DFT results

Q: What does PBEsol+DMFT give for RuCo$_2$Ni (space group No. 8) (+1.5% biaxial strain in the (010) plane)?
A: The γ is 38.244 mJ/(mol K²).

Q: What does PBEsol+DMFT give for Cu$_2$CoSn (space group No. 216) (on the lattice of Au2CoSn)?
A: The γ is 145.04 mJ/(mol K²).

Task: estimate the DFT-r2SCAN result for La$_2$PtZn$_3$Ge$_4$ (space group No. 115).
Answer: energy above hull (E$_{hull}$) 49 meV per atom, cohesive energy E$_c$ 3.99 eV per atom, electronic density of states at the Fermi level N(E$_F$) 0.31 per eV per atom, bare Sommerfeld coefficient 7.2 mJ/(mol K²), calculated density 8.14 g/cm3 and formation energy E$_f$ calculated with spin–orbit coupling (SOC) -0.638 eV per atom

Q: What does DFT-r2SCAN give for TiRuIrAl (space group No. 216)?
A: The vibrational entropy S$_{vib}$ at T = 50 K is 4.4 J/(mol K), the vibrational entropy S$_{vib}$ at T = 100 K is 23.6 J/(mol K), the vibrational entropy S$_{vib}$ at T = 200 K is 67.2 J/(mol K), the vibrational entropy S$_{vib}$ at T = 298 K is 100.8 J/(mol K), the vibrational entropy S$_{vib}$ at T = 600 K is 166.0 J/(mol K) and the vibrational entropy S$_{vib}$ at T = 1000 K is 216.0 J/(mol K).